DFT results

crystal	symmetry	functional	result
rock-salt TaC	-	r2SCAN+rVV10	conventional cell volume (Z = 4) 88.40 Å³; volume per atom 11.05 Å³
CsCl-type AlNi	-	PET-OMAD-S (machine-learned potential)	conventional cell volume (Z = 1) 23.47 Å³
InAsS3	Cmc21	r2SCAN+rVV10	conventional cell volume (Z = 4) 435.8 Å³; volume per atom 21.79 Å³
Co2Fe3Mn6Ge	Cmmm, no. 65	DFT (PBEsol)	conventional cell volume (24 atoms) 268.9 Å³
K3Ag2O4	Cmcm	r2SCAN meta-GGA	conventional cell volume 672.1 Å³; number of atoms in the cell 36
Sn5Rh2NaK	I4/mcm, no. 140	r2SCAN meta-GGA	conventional cell volume 927.7 Å³; number of formula units Z 4; volume per atom 25.77 Å³
NbYO4	Cmmm, no. 65	MACE-MPA-0 (machine-learned potential)	conventional cell volume (12 atoms) 165.2 Å³; volume per atom 13.76 Å³
YLa3O6	Pm, no. 6	r2SCAN meta-GGA	conventional cell volume (10 atoms) 156.9 Å³